* InGaAl2N4 (P-42m): rSCAN direction-averaged hole mass m_h (harmonic mean) 0.528 m_0
* PtZn (Pm-3m): DFT-PBE formation energy per atom -0.51 eV/atom